First-principles data

| crystal | symmetry | method | remark | result |
|---|---|---|---|---|
| lautite (CuAsS) | - | r2SCAN + SOC | The undoped crystal's own electrons and holes change the coefficient by 10 μV/K or more up to 10¹⁹ per cm³ at 300 K, up to 10²⁰ at 600 K and up to 10²⁰ at 900 K, and the second set's often at heavier doping and lower temperature too. Those values, of which some even have their sign reversed, hang on the overlap, and on giving electrons and holes the same relaxation time. r2SCAN can close a real gap. HSE06 gives these bands a gap of 0.57 eV | undoped c-axis Seebeck coefficient at 300 K 15 uV/K; undoped c-axis Seebeck coefficient at 600 K 60 uV/K; undoped c-axis Seebeck coefficient at 900 K 94 uV/K |
| trigonal Zr2N2S | P-3m1 | HSE06 + SOC | - | thermopower S (undoped, T = 900 K) -154 uV/K |
| Bi3ScS6 | P21/m | HSE06 + SOC | - | undoped Seebeck coefficient along the best-conducting direction at 600 K -587 uV/K; undoped Seebeck coefficient along the best-conducting direction at 900 K -429 uV/K; Seebeck coefficient S of the undoped material at 900 K along the axis of second-highest conductivity 48 uV/K; 600 K undoped thermopower along the axis of third-highest σ 93 uV/K; 900 K undoped thermopower along the axis of third-highest σ 77 uV/K |
| 2H-MoSeS | P6_3mc | HSE06 + SOC | - | thermopower S (undoped, T = 900 K) -93 uV/K |
| monoclinic TiS3 | P2_1/m | HSE06 + SOC | - | thermopower S (undoped, T = 600 K) 84 uV/K; thermopower S (undoped, T = 900 K) 59 uV/K |
| rhombohedral CdInPSe | R3m | r2SCAN + SOC | The undoped crystal's own electrons and holes change the coefficient by 10 μV/K or more up to 10¹⁸ per cm³ at 900 K, and the second set's often at heavier doping and lower temperature too. Those values hang on the gap, and on giving electrons and holes the same relaxation time. r2SCAN usually makes a gap too narrow. HSE06 gives these bands a gap of 1.29 eV | thermopower S (undoped, T = 600 K) -587 uV/K; thermopower S (undoped, T = 900 K) -373 uV/K |
| tetragonal LaBiOS2 | - | HSE06 + SOC | - | thermopower S (undoped, T = 600 K) -141 uV/K; thermopower S (undoped, T = 900 K) -110 uV/K |
| trigonal WMo2S6 | P3m1 | HSE06 + SOC | - | thermopower S (undoped, T = 900 K) -124 uV/K |
| cubic MgHg3Se4 | P-43m | HSE06 + SOC | - | thermopower S (undoped, T = 600 K) -426 uV/K; thermopower S (undoped, T = 900 K) -277 uV/K |
| PdSO4 | C2/c | r2SCAN + SOC | The undoped crystal's own electrons and holes change the coefficient by 10 μV/K or more up to 10¹⁸ per cm³ at 900 K, and the second set's often at heavier doping and lower temperature too. Those values hang on the gap, and on giving electrons and holes the same relaxation time. r2SCAN usually makes a gap too narrow. HSE06 gives these bands a gap of 3.15 eV; The holes are so heavy that they may hop rather than move in bands, which the calculation assumes | undoped Seebeck coefficient along the best-conducting direction at 900 K -136 uV/K; Seebeck coefficient S of the undoped material at 900 K along the axis of second-highest conductivity -297 uV/K; 900 K undoped thermopower along the axis of third-highest σ -583 uV/K |
| monoclinic SrPt4As6 | C2/c | r2SCAN + SOC | The undoped crystal's own electrons and holes change the coefficient by 10 μV/K or more up to 10¹⁹ per cm³ at 600 K and up to 10²⁰ at 900 K, and the second set's often at heavier doping and lower temperature too. Those values, of which some even have their sign reversed, hang on the gap, and on giving electrons and holes the same relaxation time. r2SCAN usually makes a gap too narrow. HSE06 gives these bands a gap of 0.49 eV | 300 K undoped thermopower along the axis of third-highest σ 248 uV/K; 600 K undoped thermopower along the axis of third-highest σ 122 uV/K; 900 K undoped thermopower along the axis of third-highest σ 40 uV/K |
| monoclinic Cd2Sn2Sb3P | C2 | HSE06 + SOC | - | undoped Seebeck coefficient along the best-conducting direction at 300 K -271 uV/K; undoped Seebeck coefficient along the best-conducting direction at 600 K -149 uV/K; undoped Seebeck coefficient along the best-conducting direction at 900 K -105 uV/K; Seebeck coefficient S of the undoped material at 300 K along the axis of second-highest conductivity -371 uV/K; Seebeck coefficient S of the undoped material at 600 K along the axis of second-highest conductivity -181 uV/K; Seebeck coefficient S of the undoped material at 900 K along the axis of second-highest conductivity -132 uV/K |
| rhombohedral Bi2Sn3Se6 | R-3m | r2SCAN + SOC | The undoped crystal's own electrons and holes change the coefficient by 10 μV/K or more up to 10¹⁹ per cm³ at 300 K, up to 10²⁰ at 600 K and up to 10²⁰ at 900 K, and the second set's often at heavier doping and lower temperature too. Those values hang on the overlap, and on giving electrons and holes the same relaxation time. r2SCAN can close a real gap. HSE06 gives these bands a gap of 0.06 eV | undoped thermopower at 300 K with ∇T along a 62 uV/K; undoped thermopower at 600 K with ∇T along a 68 uV/K; undoped thermopower at 900 K with ∇T along a 59 uV/K |
| tetragonal SrCu4Sn2 | I4/mcm | r2SCAN + SOC | The undoped crystal's own electrons and holes change the coefficient by 10 μV/K or more up to 10²¹ per cm³ at 300 K, up to 10²¹ at 600 K and up to 10²¹ at 900 K, and the second set's often at heavier doping and lower temperature too. Those values, of which some even have their sign reversed, hang on the overlap, and on giving electrons and holes the same relaxation time. r2SCAN can close a real gap | undoped thermopower at 300 K with ∇T along a -2 uV/K; undoped thermopower at 600 K with ∇T along a -4 uV/K; undoped thermopower at 900 K with ∇T along a -8 uV/K; undoped c-axis Seebeck coefficient at 300 K -1 uV/K; undoped c-axis Seebeck coefficient at 600 K 1 uV/K; undoped c-axis Seebeck coefficient at 900 K 3 uV/K |
| rhombohedral LaMg3Bi3 | R-3 | r2SCAN + SOC | The undoped crystal's own electrons and holes change the coefficient by 10 μV/K or more up to 10¹⁸ per cm³ at 600 K and up to 10¹⁹ at 900 K, and the second set's often at heavier doping and lower temperature too. Those values hang on the gap, and on giving electrons and holes the same relaxation time. r2SCAN usually makes a gap too narrow. HSE06 gives these bands a gap of 0.48 eV | thermopower S (undoped, T = 300 K) 136 uV/K; thermopower S (undoped, T = 600 K) 106 uV/K; thermopower S (undoped, T = 900 K) 93 uV/K |
| Ge3Te2Se | Pmmn | r2SCAN + SOC | The undoped crystal's own electrons and holes change the coefficient by 10 μV/K or more up to 10¹⁹ per cm³ at 600 K and up to 10²⁰ at 900 K, and the second set's often at heavier doping and lower temperature too. Those values hang on the gap, and on giving electrons and holes the same relaxation time. r2SCAN usually makes a gap too narrow. HSE06 gives these bands a gap of 0.44 eV | undoped thermopower at 300 K with ∇T along a 276 uV/K |
| monoclinic GaAl2As3 | Cc | r2SCAN + SOC | - | undoped Seebeck coefficient along the best-conducting direction at 900 K -252 uV/K; Seebeck coefficient S of the undoped material at 900 K along the axis of second-highest conductivity -194 uV/K; 900 K undoped thermopower along the axis of third-highest σ -161 uV/K |
| tetragonal ZnSnP2 | P-4m2 | r2SCAN + SOC | The undoped crystal's own electrons and holes change the coefficient by 10 μV/K or more up to 10¹⁸ per cm³ at 900 K, and the second set's often at heavier doping and lower temperature too. Those values hang on the gap, and on giving electrons and holes the same relaxation time. r2SCAN usually makes a gap too narrow. HSE06 gives these bands a gap of 1.27 eV | thermopower S (undoped, T = 600 K) -298 uV/K; thermopower S (undoped, T = 900 K) -186 uV/K |
| Sr3Al2As4 | C2/c | r2SCAN + SOC | - | undoped Seebeck coefficient along the best-conducting direction at 900 K 503 uV/K; Seebeck coefficient S of the undoped material at 900 K along the axis of second-highest conductivity -178 uV/K; 900 K undoped thermopower along the axis of third-highest σ -127 uV/K |
| La4Se7S | P1 | r2SCAN + SOC | The undoped crystal's own electrons and holes change the coefficient by 10 μV/K or more up to 10¹⁹ per cm³ at 600 K and up to 10¹⁹ at 900 K, and the second set's often at heavier doping and lower temperature too. Those values hang on the gap, and on giving electrons and holes the same relaxation time. r2SCAN usually makes a gap too narrow | 300 K undoped thermopower along the axis of third-highest σ -622 uV/K; 600 K undoped thermopower along the axis of third-highest σ -391 uV/K; 900 K undoped thermopower along the axis of third-highest σ -308 uV/K |
| hexagonal GaTe | P6_3/mmc | HSE06 + SOC | - | undoped thermopower at 600 K with ∇T along a -407 uV/K; undoped thermopower at 900 K with ∇T along a -315 uV/K; undoped c-axis Seebeck coefficient at 600 K 284 uV/K |
| orthorhombic Li4Ba3Sb4 | Immm | r2SCAN + SOC | The undoped crystal's own electrons and holes change the coefficient by 10 μV/K or more up to 10²⁰ per cm³ at 300 K, up to 10²⁰ at 600 K and up to 10²⁰ at 900 K, and the second set's often at heavier doping and lower temperature too. Those values, of which some even have their sign reversed, hang on the overlap, and on giving electrons and holes the same relaxation time. r2SCAN can close a real gap. HSE06 gives these bands a gap of 0.02 eV | undoped c-axis Seebeck coefficient at 300 K 170 uV/K; undoped c-axis Seebeck coefficient at 600 K 202 uV/K; undoped c-axis Seebeck coefficient at 900 K 211 uV/K |
| orthorhombic BaSrMgAsP | Cmc2_1 | HSE06 + SOC | - | undoped thermopower at 900 K with ∇T along a -483 uV/K; undoped thermopower at 900 K with ∇T along b -298 uV/K |
| hexagonal CaMgGe | P-62m | r2SCAN + SOC | The undoped crystal's own electrons and holes change the coefficient by 10 μV/K or more up to 10¹⁸ per cm³ at 300 K, up to 10¹⁹ at 600 K and up to 10²⁰ at 900 K, and the second set's often at heavier doping and lower temperature too. Those values, of which some even have their sign reversed, hang on the gap, and on giving electrons and holes the same relaxation time. r2SCAN usually makes a gap too narrow. HSE06 gives these bands a gap of 0.24 eV | thermopower S (undoped, T = 300 K) -52 uV/K; thermopower S (undoped, T = 600 K) -55 uV/K; thermopower S (undoped, T = 900 K) -77 uV/K |
| monoclinic GaAlTe3 | Cc | r2SCAN + SOC | The undoped crystal's own electrons and holes change the coefficient by 10 μV/K or more up to 10¹⁸ per cm³ at 900 K, and the second set's often at heavier doping and lower temperature too. Those values hang on the gap, and on giving electrons and holes the same relaxation time. r2SCAN usually makes a gap too narrow. HSE06 gives these bands a gap of 1.23 eV | thermopower S (undoped, T = 600 K) -291 uV/K; thermopower S (undoped, T = 900 K) -245 uV/K |
| HgCdTeS | R3m | r2SCAN + SOC | The undoped crystal's own electrons and holes change the coefficient by 10 μV/K or more up to 10¹⁹ per cm³ at 300 K, up to 10¹⁹ at 600 K and up to 10²⁰ at 900 K, and the second set's often at heavier doping and lower temperature too. Those values, of which some even have their sign reversed, hang on the gap, and on giving electrons and holes the same relaxation time. r2SCAN can close a real gap. HSE06 gives these bands a gap of 0.04 eV | undoped thermopower at 300 K with ∇T along a 30 uV/K; undoped thermopower at 600 K with ∇T along a 22 uV/K; undoped thermopower at 900 K with ∇T along a 13 uV/K; undoped c-axis Seebeck coefficient at 300 K -59 uV/K; undoped c-axis Seebeck coefficient at 600 K -121 uV/K; undoped c-axis Seebeck coefficient at 900 K -145 uV/K |
| hexagonal PbTe | P6_3/mmc | r2SCAN + SOC | The undoped crystal's own electrons and holes change the coefficient by 10 μV/K or more up to 10²⁰ per cm³ at 300 K, up to 10²¹ at 600 K and up to 10²¹ at 900 K, and the second set's often at heavier doping and lower temperature too. Those values hang on the overlap, and on giving electrons and holes the same relaxation time. r2SCAN can close a real gap. HSE06 gives these bands no gap | thermopower S (undoped, T = 600 K) 7 uV/K; thermopower S (undoped, T = 900 K) 2 uV/K |
| trigonal BaMg5Sb4 | P-3m1 | r2SCAN + SOC | The undoped crystal's own electrons and holes change the coefficient by 10 μV/K or more up to 10¹⁸ per cm³ at 600 K and up to 10¹⁹ at 900 K, and the second set's often at heavier doping and lower temperature too. Those values, of which some even have their sign reversed, hang on the gap, and on giving electrons and holes the same relaxation time. r2SCAN usually makes a gap too narrow. HSE06 gives these bands a gap of 0.65 eV | thermopower S (undoped, T = 600 K) -155 uV/K; thermopower S (undoped, T = 900 K) -172 uV/K |
| ScPtP | Pnma | HSE06 + SOC | - | undoped c-axis Seebeck coefficient at 300 K -3 uV/K; undoped c-axis Seebeck coefficient at 600 K -4 uV/K; undoped c-axis Seebeck coefficient at 900 K -6 uV/K |
| orthorhombic TaNiP2 | Pnma | r2SCAN + SOC | The undoped crystal's own electrons and holes change the coefficient by 10 μV/K or more up to 10²¹ per cm³ at 300 K, up to 10²¹ at 600 K and up to 10²¹ at 900 K, and the second set's often at heavier doping and lower temperature too. Those values hang on the overlap, and on giving electrons and holes the same relaxation time. r2SCAN can close a real gap | undoped thermopower at 900 K with ∇T along a -17 uV/K; undoped thermopower at 300 K with ∇T along b 19 uV/K; undoped thermopower at 600 K with ∇T along b 26 uV/K; undoped thermopower at 900 K with ∇T along b 26 uV/K |
| D023 Pd3Tl | - | r2SCAN + SOC | The undoped crystal's own electrons and holes change the coefficient by 10 μV/K or more up to 10²¹ per cm³ at 300 K, up to 10²¹ at 600 K and up to 10²¹ at 900 K, and the second set's often at heavier doping and lower temperature too. Those values, of which some even have their sign reversed, hang on the overlap, and on giving electrons and holes the same relaxation time | thermopower S (undoped, T = 300 K) 6 uV/K; thermopower S (undoped, T = 600 K) 3 uV/K; thermopower S (undoped, T = 900 K) -12 uV/K |
| tetragonal La2Cu2O2SeS | P4mm | r2SCAN + SOC | - | undoped thermopower at 900 K with ∇T along a -384 uV/K; undoped c-axis Seebeck coefficient at 900 K -221 uV/K |